Calculated properties

LaZnPO (space group P4/nmm), at 300 K; r²SCAN; median vg of heat-carrying phonons along the direction of lowest κ 2.0 km s⁻¹; median lifetime of heat-carrying phonons along the direction of lowest thermal conductivity 40 ps
LiUNbO6 (space group P21/c), at 300 K; r²SCAN; median vg of heat-carrying phonons along the direction of lowest κ 2.2 km s⁻¹; median lifetime of heat-carrying phonons along the direction of lowest thermal conductivity 8.9 ps
ZrOTe (space group P4/nmm), at 600 K; r2SCAN+rVV10; median velocity of phonons carrying heat along the best-conducting direction 2.5 km s⁻¹; median lifetime of phonons carrying heat along the best-conducting direction 6.3 ps